DFT (r2SCAN) run on Dy5Tl3 [I4/mcm], no spin finished: calculated density = 10.61 g/cm^3, total density of states (TDOS) at E_F = 0.733 per eV per atom
hybrid DFT (HSE06) run on cubic CdHfF6 (cadmium hafnium fluoride) [No. 225] finished: calculated minimum direct energy gap = 8.34 eV, calculated density = 4.42 g/cm^3, energy relative to competing phases = -45 meV/atom